Calculated properties

Crystal & Symmetry & System & Theory & Remark & Result & measured \\
\hline
Ti$_{8}$C$_{5}$ & R$\bar{3}$m, no. 166 & absolute temperature 300 K & r2SCAN & metallic, and in good metals electrons carry most of the heat; the lattice part leaves out scattering by electrons, so may be too high & electronic thermal conductivity by Wiedemann Franz at 300 K 17 W/(m K); lattice thermal conductivity (a) 48 W/(m K); lattice thermal conductivity (b) 48 W/(m K); lattice thermal conductivity (c) 29 W/(m K) & - \\
Ir$_{2}$Ta$_{5}$Ti & P$\bar{4}$m2, no. 115 & - & r2SCAN & metallic, and in good metals electrons carry most of the heat & electronic thermal conductivity by Wiedemann Franz at 300 K 30 W/(m K); bulk over shear modulus 1.98; longitudinal sound speed 4.99 km/s; transverse sound speed 2.75 km/s; mean sound speed 3.06 km/s; Debye temperature 356 K; minimum lattice thermal conductivity 0.89 W/(m K) & - \\
RuO3 & P6322 & - & r2SCAN & metallic, and in good metals electrons carry most of the heat & electronic thermal conductivity by Wiedemann Franz at 300 K 19 W/(m K); bulk over shear modulus 1.51; longitudinal sound speed 7.48 km/s; transverse sound speed 4.44 km/s; mean sound speed 4.92 km/s; Debye temperature 669 K; minimum lattice thermal conductivity 1.9 W/(m K) & - \\
Y3Mg3PdSi2 & P-62m & - & r2SCAN & metallic, and in good metals electrons carry most of the heat & electronic thermal conductivity by Wiedemann Franz at 300 K 17 W/(m K); bulk over shear modulus 1.45; longitudinal sound speed 5.86 km/s; transverse sound speed 3.52 km/s; mean sound speed 3.89 km/s; Debye temperature 417 K; minimum lattice thermal conductivity 0.93 W/(m K) & - \\
AlGaCuZr & Pmmm, no. 47 & - & r2SCAN & metallic, and in good metals electrons carry most of the heat & electronic thermal conductivity by Wiedemann Franz at 300 K 47 W/(m K); bulk over shear modulus 1.59; longitudinal sound speed 5.85 km/s; transverse sound speed 3.42 km/s; mean sound speed 3.80 km/s; Debye temperature 448 K; minimum lattice thermal conductivity 1.1 W/(m K) & - \\
BaIrZnIn & R3m & - & r2SCAN & metallic, and in good metals electrons carry most of the heat & electronic thermal conductivity by Wiedemann Franz at 300 K 13 W/(m K); bulk over shear modulus 3.37; longitudinal sound speed 3.16 km/s; transverse sound speed 1.46 km/s; mean sound speed 1.64 km/s; Debye temperature 165 K; minimum lattice thermal conductivity 0.38 W/(m K) & - \\
C49 hafnium disilicide & Cmcm, no. 63 & - & r2SCAN & metallic, and in good metals electrons carry most of the heat & electronic thermal conductivity by Wiedemann Franz at 300 K 44 W/(m K); bulk over shear modulus 1.34; longitudinal sound speed 5.81 km/s; transverse sound speed 3.56 km/s; mean sound speed 3.93 km/s; Debye temperature 462 K; minimum lattice thermal conductivity 1.1 W/(m K) & - \\
HfZr4O & C2/c & - & r2SCAN & metallic, and in good metals electrons carry most of the heat & electronic thermal conductivity by Wiedemann Franz at 300 K 7.5 W/(m K); bulk over shear modulus 2.05; longitudinal sound speed 5.11 km/s; transverse sound speed 2.78 km/s; mean sound speed 3.10 km/s; Debye temperature 341 K; minimum lattice thermal conductivity 0.81 W/(m K) & - \\
Sc$_{5}$Si$_{3}$ & P6$_{3}$/mcm, no. 193 & absolute temperature 300 K & r2SCAN & metallic, and in good metals electrons carry most of the heat; the lattice part leaves out scattering by electrons, so may be too high & electronic thermal conductivity by Wiedemann Franz at 300 K 7.9 W/(m K); lattice thermal conductivity 6.7 W/(m K); isotopically pure lattice thermal conductivity 6.7 W/(m K); lattice thermal conductivity in 100 nm grains 4.3 W/(m K); lattice thermal diffusivity 3.5 mm²/s; isochoric heat capacity 1.91 MJ/(m³ K); heat capacity weighted anharmonic linewidth percent of frequency 1.3 & - \\
Hf2C & P-3m1 & - & r2SCAN & metallic, and in good metals electrons carry most of the heat & electronic thermal conductivity by Wiedemann Franz at 300 K 28 W/(m K); bulk over shear modulus 2.25; longitudinal sound speed 4.34 km/s; transverse sound speed 2.29 km/s; mean sound speed 2.56 km/s; Debye temperature 300 K; minimum lattice thermal conductivity 0.77 W/(m K) & - \\
NbVW & Imma & - & r2SCAN & metallic, and in good metals electrons carry most of the heat & electronic thermal conductivity by Wiedemann Franz at 300 K 48 W/(m K); bulk over shear modulus 2.54; longitudinal sound speed 5.59 km/s; transverse sound speed 2.84 km/s; mean sound speed 3.18 km/s; Debye temperature 374 K; minimum lattice thermal conductivity 0.98 W/(m K) & - \\
Ti$_{3}$GeC$_{2}$ & P6$_{3}$/mmc, no. 194 & - & r2SCAN & metallic, and in good metals electrons carry most of the heat & electronic thermal conductivity by Wiedemann Franz at 300 K 43 W/(m K); bulk over shear modulus 1.37; longitudinal sound speed 8.28 km/s; transverse sound speed 5.04 km/s; mean sound speed 5.57 km/s; Debye temperature 718 K; minimum lattice thermal conductivity 1.9 W/(m K) & longitudinal speed of sound 8230 m/s (312 MAX phase), transverse speed of sound 5063 m/s (312 MAX phase), Debye temperature 725 K (312 MAX phase, from elastic constants) \\